Simulation summary

Compound; Space group; Functional; Other spins edge below the valence band top [eV]; Other spins edge above the conduction band bottom [eV]
LiHgPu2O8; Cmmm; r2SCAN+U; 0.29; 1.22
Rb2Cr2O(AsO4)2; Pnma; r2SCAN+U; 0.12; 0.04
Mn5V4O12; C2/c; r2SCAN+U; 0.05; 0.62
CaLa2RuO6; P2_1/c; r2SCAN; 0.60; 1.72
ScCrF5; P2_1/c; r2SCAN+U; 4.10; 0.40
Ce(H2PO2)3·H2O; P-1; r2SCAN+rVV10; 3.48; 0.85
PbEu(OH)2Br2; Cm; r2SCAN; 3.60; 0.04
K2Cu3RhF12; P-1; r2SCAN+U; 0.25; 1.77
Ca5Y7Al16Cr2Si2O48; P1; r2SCAN+U; 0.40; 1.32
Li2PaMoO6; P-1; r2SCAN; 2.41; 0.34
MgMnV5O12; P1; r2SCAN+U; 2.59; 0.48
MgInNpCl6; P-31c; r2SCAN+U; 0.60; 0.82
RaRu2Xe5F22; Fmmm; r2SCAN; 0.25; 1.07
K2FeMo2O8·2H2O; P-1; r2SCAN+U; 1.24; 0.00
Ag(BF4)3; R3c; r2SCAN; 0.07; 7.15
braunite (Mn7SiO12); -; r2SCAN+U; 1.82; 1.83
K2TlGdI6; C2; r2SCAN+rVV10; 0.03; 0.86
Rb2NiCl7; C2/c; r2SCAN+U+rVV10; 0.05; 1.47
RbTl2WF6; C2/m; r2SCAN+U; 2.76; 0.07
V3OF11; P21; r2SCAN+U+rVV10; 0.26; 0.09
CuRhF5; C2/c; r2SCAN+U+rVV10; 0.02; 0.81
V6O7F5; P1; r2SCAN+U; 2.30; 1.37